According to DFT (r2SCAN), TiZr2HfO (P4/mmm) has a real permittivity ε′ at 633 nm of -0.34 and an ε″(633 nm) of 27. According to DFT (r2SCAN), Al2Pt4ZrHf (P-6m2) has a real permittivity ε′ at 633 nm of 7.5 and an ε″(633 nm) of 12. According to DFT (r2SCAN), Ga3Ag4Mg4 (C2/m) has a real permittivity ε′ at 633 nm of -13 and an ε″(633 nm) of 32. According to r2SCAN+U, Sr2CrReO6 (Fm-3m) has a real permittivity ε′ at 633 nm of 5.1 and an ε″(633 nm) of 0.07. At the r2SCAN+rVV10 level, TaTiTe4 (C2/m) shows a real permittivity ε′ at 633 nm of 3.4 and an ε″(633 nm) of 6.2. According to DFT (r2SCAN), Pd4Ba2GeAs3 (P-4m2) has a real permittivity ε′ at 633 nm of -6.5 and an ε″(633 nm) of 9.0. At the DFT (r2SCAN) level, Sn3Ir2RhY3 (P-62m) shows a real permittivity ε′ at 633 nm of 8.4 and an ε″(633 nm) of 14. At the DFT (r2SCAN) level, Ga3Ag (Pm-3m) shows a real permittivity ε′ at 633 nm of -33 and an ε″(633 nm) of 29.